Calculated properties

SrPdIn (C2/m) / r²SCAN / interband ε2 (3 eV) 6.6 / interband ε2 (5 eV) 4.1
Cu₂Mg(PO₄)₂ (C2, #5) / r2SCAN+U / energy above hull 71 meV/atom / density 3.98 g/cm³
Sc₂PtGe (Fm3̄m, #225) / r²SCAN / shear modulus 31 GPa / Young's modulus 85 GPa
LuAl(BO3)2 (R-3) / HSE / static dielectric constant 10
RTP (RbTiO(PO₄)), O self-interstitial / r2SCAN with HSE06 band edges / zero phonon line (electron capture at charge +1) 3.15 eV / relaxation energy (electron capture at charge +1) 1.44 eV / mean phonon energy (electron capture at charge +1) 84 meV / lower bound on the Huang Rhys factor (electron capture at charge +1) 17.2 / classical barrier to nonradiative capture (electron capture at charge +1) 0.50 eV / emission peak if radiative (electron capture at charge +1) 1.70 eV
BaLaIn (P4/nmm, #129) / r²SCAN / unscreened plasma energy of free electrons 2.13 eV / least unscreened plasma energy over polarisations 1.07 eV / lowest plasmon 9.10 eV / sunlight absorbed by an opaque piece 47 % / daylight through a 10 nm film 27 % / width of hyperbolic range 0.00 eV
Sc₃Hf₅N₈ (R3̄m, #166), neutral Sc vacancy, 32-atom supercell / HISS / density of states within about 0.4 eV of the Fermi level 0.160 states/eV per atom
In3P2As (P63mc), (10-10) surface, 3.6 Å film / HSEsol / surface ionization energy 5.6 eV
BaFeSi₄O₁₀ (P4/ncc, #130) / r2SCAN+U / density 3.35 g/cm³ / energy above competing phases -1 meV/atom [experiment: density = 3.33 g/cm³ (gillespite)]
CaAg₂Zn₁₀ (Fmmm, #69) / r²SCAN / bulk modulus 82 GPa
Ni₂IrO₅ (P2₁/c, #14) / r2SCAN+U (remark: the magnetic order is undecided) / largest atomic moment 1.32 μB / magnetisation 0.00 T / size of the spin polarisation at Fermi level 0.00 % / lead of parallel spins over the best other order -2 meV per magnetic atom
La₂AgAu₂ (P4/mbm, #127) / r²SCAN / states at the Fermi level 0.84 per eV per atom
NaFe₄Mo₅O₂₀ (P1̄, #2) / HSE / theoretical band gap 1.1 eV
Na3Mn(CO3)(PO4) (P21/m) / r2SCAN+U / bulk over shear modulus 3.17 / longitudinal sound speed 5.59 km/s / transverse sound speed 2.63 km/s / mean sound speed 2.96 km/s / Debye temperature 387 K / minimum lattice thermal conductivity 1.2 W/(m K)
F-43m ZnTe(100) on Pnnm FeAs2(101) / r2SCAN+rVV10 / work of separation 1.05 J/m² / shortest distance across 2.36 Å / interface dipole -0.545 eV
InAlAsSb (P3m1), (11-20) surface, 8.6 Å film / CHGNet 0.3.0 (machine-learned potential) / surface energy 0.2 J/m2
Rb₃Sc₃ThTe₈ (R3̄m, #166) / r2SCAN+rVV10 / rms displacement along one axis at 0 K (Rb) 0.055 Å / rms displacement along one axis at 0 K (Sc) 0.051 Å / rms displacement along one axis at 0 K (Th) 0.034 Å / rms displacement along one axis at 0 K (Te) 0.041 Å
tetragonal PrOI (001) on top of cubic LaAlO₃ (110) / r2SCAN+rVV10 / work of separation 0.26 J/m² / shortest distance across 3.08 Å / interface dipole -0.03 eV
LaMnRuC2 (I-4m2) / r²SCAN / plasma frequency 3.62 eV / rms Fermi velocity 3.90 ×10⁵ m/s / resistivity times mean free path 16.7 ×10⁻¹⁶ Ω m² / lowest plasma frequency 2.79 eV / highest plasma frequency 3.98 eV / resistivity times mean free path along best axis 14.2 ×10⁻¹⁶ Ω m²
AlNb0.5Ta0.5O4 (C2/m), random alloy / r²SCAN / volume 12 Å³/atom
tetragonal In (110) on top of orthorhombic PdSi (111) / r2SCAN+rVV10 / work of separation 1.92 J/m² / shortest distance across 2.69 Å / contact potential -0.441 eV
MgCdSe2 (R3m), electrons / r2SCAN + SOC / highest power factor over relaxation time (300 K) 1.6 ×10¹⁰ W/(m K² s) / highest power factor over relaxation time (600 K) 4.4 ×10¹⁰ W/(m K² s) / highest power factor over relaxation time (900 K) 7.9 ×10¹⁰ W/(m K² s)
NdCu₄P₂ (Pnnm, #58) / r²SCAN / permittivity at 633 nm (ε1) 4.1 / permittivity at 633 nm (ε2) 19
quaternary Heusler TiFeCoAl / HSE / theoretical band gap 1.4 eV